- NaFeO$_{3}$ in Fd$\bar{3}$m: GGA-PBE volume of the unit cell 918.4 Å³, number of atoms in the cell 80
- Pb2NbZrO6 in P4/mmm: GGA-PBEsol unit-cell volume (10 atoms) 136.3 Å³
- L12 PtNi3 in Pm-3m: EAM (force field) volume of the conventional unit cell (4 atoms) 45.80 Å³
- CdHg5Te6 in P1: GGA-PBEsol cell volume V (Z = 1) 359.8 Å³
- Ti in Fm-3m: MEAM (force field) cell volume 70.60 Å³, number of atoms in the cell 4
- Li$_{2}$RaZnAs$_{2}$ in P3m1: r²SCAN unit cell volume 132.2 Å³, number of atoms in the cell 6
- Mn3Ir4 in I4/mmm: r²SCAN unit-cell volume 191.5 Å³, number of atoms in the cell 14, volume per atom 13.68 Å³
- Sr$_{3}$CaMg$_{8}$(PO$_{4}$)$_{8}$ in P$\bar{3}$: PBE0 unit cell volume 718.6 Å³, number of atoms in the cell 52